Computed values

r²SCAN+rVV10 predicts that tetragonal LiGaPo2 (space group No. 122) has a cell volume V of 518.2 Å³, a number of formula units Z of 4 and a volume per atom of 32.39 Å³.

DFT (PBEsol) predicts that monoclinic LiSbS (space group No. 11) has a cell volume V of 135.7 Å³, a number of atoms in the cell of 6 and a volume per atom of 22.62 Å³.

DFT (PBEsol) gives BaSr2MgSi2O8 (space group P-3m1) a cell volume V of 181.4 Å³ and a number of atoms in the cell of 14.

DFT (PBEsol) predicts that tetragonal MgAg2SnS4 (space group No. 111) has a cell volume V of 185.5 Å³ and a number of atoms in the cell of 8.

r²SCAN+SOC gives orthorhombic Ir2CdGa (space group No. 65) a cell volume V of 121.5 Å³ and a number of formula units Z of 2.

MACE-MPA-0 (machine-learned potential) predicts that Na2AgAsSe4 (space group I-4) has a cell volume V of 434.4 Å³ and a number of formula units Z of 2.

PET-OMat-S (machine-learned potential) gives trigonal K3NaAu8 (space group No. 156) a cell volume V of 276.5 Å³ and a number of formula units Z of 1.

PET-OMat-S (machine-learned potential) gives cubic ordered Sn0.375Si0.625 (space group No. 215) a cell volume V of 206.4 Å³ and a number of atoms in the cell of 8.